Within r²SCAN+rVV10, FeNbTe3 (P2_1/m) is found to have an average on-site harmonic force constant for iron of 132 N/m, an average on-site harmonic force constant for niobium of 163 N/m and an average on-site harmonic force constant for tellurium of 116 N/m.
Within r²SCAN, CrB-type HfNi is found to have an average on-site harmonic force constant for hafnium of 146 N/m and an average on-site harmonic force constant for nickel of 117 N/m.
Bi2Nb3S6 (P6_3/mcm) was studied in r²SCAN, where its average on-site harmonic force constant for bismuth equals 56 N/m, its average on-site harmonic force constant for niobium equals 288 N/m and its average on-site harmonic force constant for sulfur equals 178 N/m.
MnPtPaO6 (C2/c) was studied in r²SCAN, where its average on-site harmonic force constant for manganese equals 224 N/m, its average on-site harmonic force constant for platinum equals 591 N/m, its average on-site harmonic force constant for protactinium equals 419 N/m and its average on-site harmonic force constant for oxygen equals 196 N/m.
Within r²SCAN, CsSbO(OH)4 (P-1) is found to have an average on-site harmonic force constant for cesium of 36 N/m, an average on-site harmonic force constant for antimony of 628 N/m, an average on-site harmonic force constant for oxygen of 351 N/m and an average on-site harmonic force constant for hydrogen of 255 N/m.
Y3Sc2Ga3O12 garnet was studied in r²SCAN, where its average on-site harmonic force constant for yttrium equals 196 N/m, its average on-site harmonic force constant for scandium equals 278 N/m, its average on-site harmonic force constant for gallium equals 373 N/m and its average on-site harmonic force constant for oxygen equals 213 N/m.
C14 NbCo2 was studied in r²SCAN, where its average on-site harmonic force constant for niobium equals 118 N/m and its average on-site harmonic force constant for cobalt equals 146 N/m.
BaMgSbF (P4/nmm) was studied in r²SCAN+rVV10, where its average on-site harmonic force constant for barium equals 80 N/m, its average on-site harmonic force constant for magnesium equals 77 N/m, its average on-site harmonic force constant for antimony equals 94 N/m and its average on-site harmonic force constant for fluorine equals 52 N/m.
Within r²SCAN+U, AgCrO2F2 (P21/m) is found to have an average on-site harmonic force constant for silver of 96 N/m, an average on-site harmonic force constant for chromium of 462 N/m, an average on-site harmonic force constant for oxygen of 215 N/m and an average on-site harmonic force constant for fluorine of 106 N/m.
Zr5Sn4 (P6_3/mcm) was studied in r²SCAN, where its average on-site harmonic force constant for zirconium equals 138 N/m and its average on-site harmonic force constant for tin equals 142 N/m.
Within r²SCAN, Na2LiAlP2 (Cmce) is found to have an average on-site harmonic force constant for sodium of 32 N/m, an average on-site harmonic force constant for lithium of 59 N/m, an average on-site harmonic force constant for aluminum of 161 N/m and an average on-site harmonic force constant for phosphorus of 125 N/m.
Within r²SCAN, MnInCr4Se8 (F-43m) is found to have an average on-site harmonic force constant for manganese of 91 N/m, an average on-site harmonic force constant for indium of 122 N/m, an average on-site harmonic force constant for chromium of 146 N/m and an average on-site harmonic force constant for selenium of 117 N/m.
LiBiF6 (R-3) was studied in r²SCAN, where its average on-site harmonic force constant for lithium equals 44 N/m, its average on-site harmonic force constant for bismuth equals 660 N/m and its average on-site harmonic force constant for fluorine equals 129 N/m.
InSe2O5F (C222_1) was studied in r²SCAN, where its average on-site harmonic force constant for indium equals 275 N/m, its average on-site harmonic force constant for selenium equals 522 N/m, its average on-site harmonic force constant for oxygen equals 236 N/m and its average on-site harmonic force constant for fluorine equals 101 N/m.
BiAuO2 (P21/m) was studied in r²SCAN+rVV10, where its average on-site harmonic force constant for bismuth equals 179 N/m, its average on-site harmonic force constant for gold equals 203 N/m and its average on-site harmonic force constant for oxygen equals 168 N/m.
Within r²SCAN+rVV10, NaAcS2 (I4_1/amd) is found to have an average on-site harmonic force constant for sodium of 25 N/m, an average on-site harmonic force constant for actinium of 133 N/m and an average on-site harmonic force constant for sulfur of 77 N/m.
Pt5Al3 (Pbam) was studied in r²SCAN, where its average on-site harmonic force constant for platinum equals 165 N/m and its average on-site harmonic force constant for aluminum equals 120 N/m.
CaCu2O3 (Pmmn) was studied in r²SCAN, where its average on-site harmonic force constant for calcium equals 141 N/m, its average on-site harmonic force constant for copper equals 229 N/m and its average on-site harmonic force constant for oxygen equals 169 N/m.
Within r²SCAN, BaAg2TiS4 (I222) is found to have an average on-site harmonic force constant for silver of 57 N/m, an average on-site harmonic force constant for barium of 52 N/m, an average on-site harmonic force constant for titanium of 266 N/m and an average on-site harmonic force constant for sulfur of 114 N/m.
Within r²SCAN+rVV10, Bi2Hg3S2Cl8 (C2/m) is found to have an average on-site harmonic force constant for bismuth of 117 N/m, an average on-site harmonic force constant for mercury of 118 N/m, an average on-site harmonic force constant for sulfur of 162 N/m and an average on-site harmonic force constant for chlorine of 53 N/m.
Within r²SCAN, ScNi4As2 (P4_2/mnm) is found to have an average on-site harmonic force constant for scandium of 89 N/m, an average on-site harmonic force constant for nickel of 133 N/m and an average on-site harmonic force constant for arsenic of 198 N/m.
Within r²SCAN+rVV10, ScPoBr (Pmmn) is found to have an average on-site harmonic force constant for scandium of 95 N/m, an average on-site harmonic force constant for polonium of 88 N/m and an average on-site harmonic force constant for bromine of 58 N/m.
SbSe2 (C2/m) was studied in r²SCAN+rVV10, where its average on-site harmonic force constant for antimony equals 102 N/m and its average on-site harmonic force constant for selenium equals 98 N/m.
Within r²SCAN, Ag3SeO3F3 (R3) is found to have an average on-site harmonic force constant for silver of 56 N/m, an average on-site harmonic force constant for selenium of 579 N/m, an average on-site harmonic force constant for oxygen of 197 N/m and an average on-site harmonic force constant for fluorine of 67 N/m.